compound & symmetry & system & functional & lowest optical phonon at the zone centre (negative if imaginary) [cm⁻¹] \\
\hline
GaAl₃AsSb₃ & No. 38 & at 2 GPa & HSE06 & 48.86 \\
In₂Al₂PAs₃ & No. 156 & +2.4% biaxial strain parallel to (101̄0) & r²SCAN & 44.13 \\
CrB₄ & No. 71 & -1.6% biaxial strain parallel to (001) & HSE06 & 420.8 \\
TaWS₄ & No. 187 & - & rev-vdW-DF2 & 17.39 \\